DFT results

At the r2SCAN+rVV10 level, C₂₆H₂₈Cl₂N₄O₂RuS₂ (C2) shows a NN H–C separation of 1.08 angstrom, a NN N–C separation of 1.32 angstrom, a shortest C–C distance of 1.39 angstrom, a NN O–S separation of 1.49 angstrom, a NN C–Cl separation of 1.74 angstrom and a NN N–Ru separation of 2.08 angstrom.
At the DFT-r2SCAN level, AgB2O4 (I-42d) shows an effective hole mass parallel to the ab plane of 7.5 m0 and a hole eff. mass (c direction) of 2.7 m0.
At the r2SCAN+rVV10 level, P-421m AgYTe2(001) on Pm-3m Sr3BiN(100) shows an ideal work of separation of 1.17 J m-2, a minimum interfacial distance of 2.09 angstrom and an interface dipole Δ of 2.18 eV.
At the r2SCAN+rVV10 level, BaAgInSe₃ (P2₁/m) shows an elastic constant C44 of 23.3 GPa, an elastic constant C55 of 19.6 GPa, an elastic constant C66 of 28.4 GPa, an elastic constant C15 of -7.6 GPa, an elastic constant C25 of -0.4 GPa and an elastic constant C35 of 3.3 GPa.
According to DFT-r2SCAN, SrCa₂F₆ (I4/mmm) has a phonon free energy Fph(50 K) of 45 meV per atom, a phonon free energy Fph(100 K) of 43 meV per atom, a phonon free energy Fph(200 K) of 32 meV per atom, a phonon free energy Fph(298 K) of 11 meV per atom, a phonon free energy Fph(600 K) of -93 meV per atom and a phonon free energy Fph(1000 K) of -290 meV per atom.
According to DFT-r2SCAN, SrNb₂O₆ (P2₁/c) (600 K) has a cubic-to-harmonic force ratio in percent at classical thermal displacements of 20, a 100 × τ_4ph⁻¹/τ_total⁻¹ for heat-carrying modes of 8 and a coherence contribution to lattice thermal conductivity in percent of 34.
At the r2SCAN+rVV10 level, IrO₂(110) deposited on Mg₂Sn(110) (remark: this method failed a lab check: work of separation) shows an ideal work of separation of 2.89 J m-2.
At the DFT-r2SCAN level, NdNi₅Sn (P6₃/mmc) shows a largest sphere-integrated spin magnetic moment (4f moments omitted) of 0.55 μ_B.
At the r2SCAN+rVV10 level, non-crystalline Si-Zn-Y-Na-O (cation ratio Si:Zn:Y:Na = 59:23:11:7) (remark: a learned potential made the glass) shows a volumetric mass density of 3.181 g/cm3, an elastic modulus (E) of 68.444 GPa, a mean cationic coordination number ⟨CN⟩ of 4.377, a mean nearest-neighbour bond distance of 1.887 angstrom and an energy of formation of -2.786 eV per atom.
According to DFT-r2SCAN, Hf₃N₄ (P2₁/m) has a ρ_calc of 10.34 g/cm3, a formation energy with respect to competing phases of 70 meV per atom and a cohesion energy of 7.27 eV per atom. In experiments on Hf3N4 (cubic (c-Hf3N4), I-43d), the density is 13.06 g/cm³.
At the DFT-r2SCAN level, alpha-Sc shows a CIELAB lightness of 78, a CIE a* of 2, a CIELAB b* (+ yellow, − blue) of -4 and a C* of 4.
According to DFT-r2SCAN, the (10-11) surface plane of Chevrel-phase BaMo₆S₈ (top layer a half-occupied layer of Ba, then S) has a mean of the two principal surface stresses (tension positive) of 0.4 N/m.
According to PBE0, the Hf_La-Hf_La complex in A-La₂O₃ has a complex binding energy for Hf_La¹⁺ + Hf_La¹⁺ ⇌ (Hf_La-Hf_La)²⁺ (positive if bound) of 0.20 eV.
According to r2SCAN+rVV10, Ba3Zr2S6 (R-3c) has an ε1 at 633 nm of 4.9 and an imaginary part of the relative permittivity at 633 nm of 0.58.
According to DFT-r2SCAN, V₄SiSb₂ (I4/mcm) has a Vzz(Sb) of -8.49 ×10²¹ V/m², an EFG asymmetry parameter η at the Sb site of 0.33, a magnitude of the Sb quadrupole coupling constant of 111 MHz and a highest NQR transition frequency for Sb of 32.8 MHz.
According to r2SCAN+U, Ag₂Ni₃F₈ (C2/m) has an average vibrational frequency of the silver atoms of 86 cm-1, an average vibrational frequency of the nickel atoms of 232 cm-1 and an average vibrational frequency of the fluorine atoms of 295 cm-1.